DFT results

DFT (r2SCAN) gives MoNi (space group P21/m) an elastic tensor component C44 of 107 GPa, an elastic tensor component C55 of 66.3 GPa, an elastic tensor component C66 of 88.0 GPa, an elastic tensor component C15 of -19.8 GPa, an elastic tensor component C25 of -37.3 GPa and an elastic tensor component C35 of 57.8 GPa.